{"formula": "Al2C3Nb2Ti3", "sg": "R-3m", "case": "neutral titanium antisite on the aluminum site (Ti_Al), simulation box of 40 atoms", "xc": "r2SCAN", "density of states within about 0.4 eV of the Fermi energy [states/eV per atom]": 0.402}
{"formula": "As4Pd3Sr2Ti", "sg": "P-4m2", "case": "neutral palladium antisite on the titanium site (Pd_Ti), simulation box of 40 atoms", "xc": "HSE06", "density of states within about 0.4 eV of the Fermi energy [states/eV per atom]": 0.299}
{"formula": "Fe4Pt3Ni", "sg": "C2/m", "case": "Co substituting for Pt (next to 8 Fe, 2 Ni and 2 Pt), 16.7% Co", "xc": "HSE12s", "remark": "doubtful: the cells may be in different spin or electronic states, so their differences needn't come from the stated change", "density of states within about 0.4 eV of the Fermi energy [states/eV per atom]": 0.308, "spin polarization near the Fermi level [%]": -43.00, "total magnetization of the cell [μ_B]": 31.66, "largest atomic spin magnetic moment [μ_B]": 3.653}
{"formula": "Mg3Y3Pt2Al", "sg": "P31m", "case": "neutral Pt vacancy, 54-atom cell", "xc": "rev-vdW-DF2", "density of states within about 0.4 eV of the Fermi energy [states/eV per atom]": 0.702}
{"formula": "Ca4V3O10", "sg": "I4/mmm", "case": "on the lattice of Sr4V3O10", "xc": "PBEsol", "density of states within about 0.4 eV of the Fermi energy [states/eV per atom]": 0.327, "spin polarization near the Fermi level [%]": 20.68, "largest atomic spin magnetic moment [μ_B]": 0.406}
{"formula": "Hf2TaS2Se4", "sg": "P3m1", "case": "neutral Se-on-S antisite (next to 3 Ta), 36-atom cell", "xc": "rVV10", "density of states within about 0.4 eV of the Fermi energy [states/eV per atom]": 0.303}
{"formula": "Al4NiRu3", "sg": "I4/mmm", "case": "neutral aluminum vacancy (V_Al), simulation box of 32 atoms", "xc": "HISS", "density of states within about 0.4 eV of the Fermi energy [states/eV per atom]": 0.373}
{"formula": "Sc6SnTe4S", "sg": "C2/m", "xc": "r²SCAN+rVV10", "density of states within about 0.4 eV of the Fermi energy [states/eV per atom]": 0.525}
{"formula": "AlCu14Mn", "sg": "P4/mmm", "xc": "r2SCAN", "density of states within about 0.4 eV of the Fermi energy [states/eV per atom]": 0.301, "spin polarization near the Fermi level [%]": -9.01, "Voigt–Reuss–Hill shear modulus [GPa]": 57.39, "Young's modulus (Voigt–Reuss–Hill average) [GPa]": 153.0, "C11 [GPa]": 253.1, "C12 [GPa]": 70.78}
{"formula": "Ta2Te3", "case": "sheet", "xc": "v2-sregTM", "density of states within about 0.4 eV of the Fermi energy [states/eV per atom]": 0.445}
{"formula": "AuCuNiSr", "sg": "Pm", "case": "superlattice, 1/1 stacking", "xc": "r2SCAN", "remark": "doubtful: the average over energy may be far from the value at the Fermi level itself, and can even change the other way", "density of states within about 0.4 eV of the Fermi energy [states/eV per atom]": 0.525}
{"formula": "Al3FeMn2", "sg": "P4/mmm", "case": "+2% biaxial strain parallel to (001)", "xc": "SOGGA", "density of states within about 0.4 eV of the Fermi energy [states/eV per atom]": 0.907, "largest atomic spin magnetic moment [μ_B]": 2.093}
{"formula": "B2FeMnSc", "sg": "I-4m2", "case": "chlorine on the boron site (Cl_B), doped with 10% chlorine", "xc": "r2SCAN", "density of states within about 0.4 eV of the Fermi energy [states/eV per atom]": 0.423, "spin polarization near the Fermi level [%]": 7.25, "total magnetization of the cell [μ_B]": 16.81, "largest atomic spin magnetic moment [μ_B]": 2.266}
{"formula": "Hf4SnC3", "sg": "P63/mmc", "xc": "PBEsol", "density of states within about 0.4 eV of the Fermi energy [states/eV per atom]": 0.235}
{"formula": "YScSn", "sg": "P4/nmm", "case": "neutral Sn-on-Sc antisite, 24-atom cell", "xc": "BLYP", "density of states within about 0.4 eV of the Fermi energy [states/eV per atom]": 1.064}
{"formula": "CHfNbSe", "sg": "P-6m2", "xc": "LDA", "density of states within about 0.4 eV of the Fermi energy [states/eV per atom]": 0.364}
{"formula": "BaCuMnTe3", "sg": "P2_1/m", "xc": "r2SCAN", "density of states within about 0.4 eV of the Fermi energy [states/eV per atom]": 0.391, "spin polarization near the Fermi level [%]": 82.73, "largest atomic spin magnetic moment [μ_B]": 3.924}
{"formula": "CGe5", "sg": "Imm2", "xc": "GFN1-xTB (tight binding)", "density of states within about 0.4 eV of the Fermi energy [states/eV per atom]": 0.068, "highest zone-center phonon frequency of the computed cell [cm^-1]": 483.3}
{"formula": "Ru7Si2O12", "sg": "C2/c", "case": "on the lattice of Fe7Si2O12", "xc": "LDA", "density of states within about 0.4 eV of the Fermi energy [states/eV per atom]": 0.713, "largest atomic spin magnetic moment [μ_B]": 0.003}
{"formula": "CuRuY", "sg": "C2/m", "case": "calcium on the yttrium site (Ca_Y), on 1 of 12 sublattice sites", "xc": "BEEF-vdW", "density of states within about 0.4 eV of the Fermi energy [states/eV per atom]": 0.663}
{"formula": "InNiSe3Zr", "sg": "Cmcm", "xc": "optB88-vdW", "density of states within about 0.4 eV of the Fermi energy [states/eV per atom]": 0.590}
{"formula": "L12 NbRu3", "case": "cobalt on the ruthenium site (Co_Ru), doped with 16.7% cobalt", "xc": "HSE06", "density of states within about 0.4 eV of the Fermi energy [states/eV per atom]": 0.799}
{"formula": "Ge2PdY", "sg": "C2/m", "case": "platinum on the palladium site (Pt_Pd), on 1 of 8 sublattice sites", "xc": "PBEsol", "remark": "doubtful: the cells may differ in a second way, such as a distortion that only some of them made, so their differences needn't come from the stated change", "density of states within about 0.4 eV of the Fermi energy [states/eV per atom]": 0.324}
{"formula": "Co3Cu2Ni3", "sg": "Pmn2_1", "case": "superlattice, 2/2 stacking", "xc": "PBEsol", "density of states within about 0.4 eV of the Fermi energy [states/eV per atom]": 1.148, "spin polarization near the Fermi level [%]": -65.36, "largest atomic spin magnetic moment [μ_B]": 1.647}